{"formula": "Mg3Ag2Zn9", "sg": "Immm", "xc": "DFT-r2SCAN", "absorption of a small sphere in water (400 to 700 nm) [μm²/μm³]": 9.5, "absorption of a small sphere in water (700 to 1350 nm) [μm²/μm³]": 2.2}
{"formula": "glassy Ti–Ta–W–B (30 at.% Ti, 23 at.% Ta, 15 at.% W and 32 at.% B)", "xc": "DFT-r2SCAN", "remark": "a learned potential made the glass", "harmonic heat capacity (100 K) [J/(g K)]": 0.126, "harmonic heat capacity (150 K) [J/(g K)]": 0.171, "harmonic heat capacity (200 K) [J/(g K)]": 0.202, "harmonic heat capacity (250 K) [J/(g K)]": 0.223, "harmonic heat capacity (300 K) [J/(g K)]": 0.237, "harmonic heat capacity (400 K) [J/(g K)]": 0.255}
{"formula": "In3NAsSb", "sg": "P3m1", "case": "+0.5% strain applied along the [1-100] axis", "xc": "DFT-r2SCAN", "remark": "doubtful", "electron-phonon coupling constant λ": 0.332, "electrons' mean free path at 300 K [nm]": 6.981}
{"formula": "half-Heusler TaRhSn", "xc": "r2SCAN shifted to the HSE06 gap", "direct absorption at 589 nm [per μm]": 1.5, "efficiency of an ideal solar cell 0.5 μm thick by direct absorption [%]": 15.0}
{"formula": "ScAl3N4", "sg": "Cm", "xc": "DFT-r2SCAN", "highest phonon frequency [cm-1]": 869, "highest longitudinal phonon frequency at gamma [cm-1]": 869, "mean phonon frequency [cm-1]": 484, "Debye temperature of the mean phonon frequency [K]": 929, "widest phonon gap [cm-1]": 21, "zero point energy [meV/atom]": 90.1}
{"formula": "Ti6Fe7Al16", "sg": "Fm-3m", "xc": "PBEsol+DMFT at 600 K with a fixed double counting", "magnetic ions' share of the states at the poorer edge of the gap by DMFT, taken as 0 if there is no gap or a wide band sets it [%]": 0.00, "mean lasting moment of the Fe atoms by DMFT [μB]": 0.59}
{"formula": "Pd9Ni2Au", "sg": "P4/mmm", "case": "P = 12 GPa", "xc": "DFT-PBEsol", "change in volume [%]": -5.065}
{"formula": "RbPaS3", "sg": "Pm-3m", "case": "F on S's site, in the growth that favours it most", "xc": "r2SCAN+rVV10 with HSE06 band edges", "formation energy with Fermi level in mid gap [eV]": 0.23}
{"formula": "NZP-type KZr2(AsO4)3", "xc": "DD-RSH-CAM with spin-orbit coupling", "calculated band gap [eV]": 8.89}
{"formula": "RbLiMgPo2", "sg": "I-4m2", "xc": "r2SCAN shifted to the HSE06 gap + SOC", "calculated onset above band gap [eV]": 0.10, "onset of direct absorption at 10 per μm [eV]": 2.83, "direct absorption at 589 nm [per μm]": 4.6, "efficiency of an ideal solar cell 0.5 μm thick by direct absorption [%]": 28.9}
{"formula": "rocksalt silver bromide", "xc": "r2SCAN + SOC", "remark": "The undoped crystal's own electrons and holes change the coefficient by 10 μV/K or more up to 10¹⁸ per cm³ at 900 K, and the second set's often at heavier doping and lower temperature too. Those values hang on the gap, and on giving electrons and holes the same relaxation time. r2SCAN usually makes a gap too narrow. HSE06 gives these bands a gap of 1.92 eV", "undoped carriers of each sign (900 K) [per cm³]": 4.3e+16}
{"formula": "Al3InSe4", "sg": "Pm-3m", "xc": "DFT-PBEsol", "lowest optical phonon at the zone centre (negative if imaginary) [cm⁻¹]": 57.16}
{"formula": "CsNa2VSe4", "sg": "I-42m", "xc": "DFT-r2SCAN", "formation energy [eV per atom]": -1.16}
{"formula": "Si0.5Al0.29Hf0.21Ox glass", "xc": "r2SCAN+rVV10", "remark": "a learned potential made the glass", "electronic dielectric constant": 2.75, "static dielectric constant": 7.23}
{"formula": "Cu4MnTe4", "sg": "I-42m", "xc": "DFT-r2SCAN", "volume [Å³ per atom]": 23.4}
{"formula": "La2Ni4ZnSi3", "sg": "P4mm", "xc": "DFT-r2SCAN", "density [g/cm³]": 6.64, "energy above competing phases [meV/atom]": 37, "cohesive energy [eV/atom]": 4.84, "states at Fermi level [per eV per atom]": 0.72}